Calculated properties

Formula & Space group & Theory & Unit cell volume [Å³] & Number of formula units Z \\
\hline
BrI$_{3}$O$_{4}$Y$_{4}$ & #8 & rVV10 & 609.5 & 2 \\